r2SCAN gives Cs₂UO₂F₄ [C2/m, #12] an average net Bader charge per Cs atom of 0.93 e, an average net Bader charge per U atom of 3.14 e, an average net Bader charge per O atom of -0.98 e and an average net Bader charge per F atom of -0.76 e.